Computed values

trigonal ZrMoS₃Te [P3m1] by PBEsol+DMFT => electronic heat capacity coefficient γ 15.576 mJ/(mol K²)
cubic TiB₁₂ [Fm3̄m] by PBEsol+DMFT => electronic heat capacity coefficient γ 4.43 mJ/(mol K²)
orthorhombic HfVNi₂Ge₂ [Pmm2], superlattice period 1 + 1 by PBEsol+DMFT => electronic heat capacity coefficient γ 16.482 mJ/(mol K²)
rhombohedral YNiO₃ [R3̄c] by PBEsol+DMFT => electronic heat capacity coefficient γ 12.435 mJ/(mol K²)